formula & symmetry & theory & remark & result \\
\hline
Cu3Ag2Ru & P3m1 & vdW-DF-C09 & - & net magnetic moment 0.38 μB/formula unit \\
MoO3·H2O & Cmc21 & r²SCAN+rVV10 & - & magnetic moment per formula unit 0.00 μB \\
A15 AlMo3 & - & r²SCAN & - & total magnetic moment 0.00 μB/formula unit \\
Zr3Tl2Se6 & C2/m & r²SCAN & - & total magnetic moment 0.00 μB per formula unit \\
Y2Pb2O7 & Fd-3m & HSE06 & - & magnetic moment 0.00 μB per formula unit \\
Ni3AgCu2 & P3m1 & PBEsol+SOC & another spin order may be lower & total spin moment 1.19 μB per formula unit \\
MnTa & Pm-3m & r²SCAN & - & net magnetic moment 0.00 μB per formula unit \\
Li2KCsBr4 & I-4 & r²SCAN & - & net moment 0.00 μB per formula unit \\
SrCuGa & P-6m2 & r²SCAN & - & net moment 0.00 μB/formula unit \\
SnNa4S4 & P-421c & r²SCAN & - & magnetic moment per formula unit 0.00 μB \\
VMn2O5 & C2/c & HSE06 & - & total magnetic moment per formula unit 1.00 μB \\
ZnMgSi2N4 & P21 & r²SCAN & - & magnetic moment 0.00 μB/formula unit \\
GdKGe2O6 & C2/c & r²SCAN & - & magnetic moment per formula unit 0.00 μB \\
GaZr2 & I4/mcm & r²SCAN+D3 & - & net magnetic moment 0.00 μB per formula unit \\
Zr5RbN6 & P-3m1 & r²SCAN & - & total spin moment 0.00 μB per formula unit \\
TaTiLuO6 & P21/c & r²SCANh & - & magnetic moment 0.00 μB/formula unit \\